[r2SCAN] monoclinic Li4GeRuO6 [C2]: depth of the opposite-spin VBM below the overall VBM = 0.67 eV, onset of opposite-spin states above the bottom of the conduction band = 2.32 eV
[r2SCAN+rVV10] cubic ZrKCs2Cl6 [Fm-3m]: depth of the opposite-spin VBM below the overall VBM = 4.17 eV, onset of opposite-spin states above the bottom of the conduction band = 0.37 eV
[r2SCAN+rVV10] triclinic C16H10CuF6N2O2 [P-1]: depth of the opposite-spin VBM below the overall VBM = 0.07 eV, onset of opposite-spin states above the bottom of the conduction band = 1.01 eV
[r2SCAN+U] triclinic PuRbGe2Cl8 [P-1]: depth of the opposite-spin VBM below the overall VBM = 0.70 eV, onset of opposite-spin states above the bottom of the conduction band = 1.45 eV